Computed values

With DFT-r2SCAN, we obtain for Mg6Zn2In (space group Immm) an absorption cross section per unit volume of a small sphere in water from 400 to 700 nm of 6.7 μm²/μm³ and an absorption cross section per unit volume of a small sphere in water from 700 to 1350 nm of 1.9 μm²/μm³.
With DFT-r2SCAN, we obtain for Ta13W3 (space group Amm2) an absorption cross section per unit volume of a small sphere in water from 400 to 700 nm of 15 μm²/μm³ and an absorption cross section per unit volume of a small sphere in water from 700 to 1350 nm of 5.8 μm²/μm³.
With DFT-r2SCAN, we obtain for Ca6Mg2O (space group Fm-3m) an absorption cross section per unit volume of a small sphere in water from 400 to 700 nm of 57 μm²/μm³ and an absorption cross section per unit volume of a small sphere in water from 700 to 1350 nm of 7.6 μm²/μm³.
With DFT-r2SCAN, we obtain for CaCu10Ag (space group Pmmm) an absorption cross section per unit volume of a small sphere in water from 400 to 700 nm of 22 μm²/μm³ and an absorption cross section per unit volume of a small sphere in water from 700 to 1350 nm of 4.4 μm²/μm³.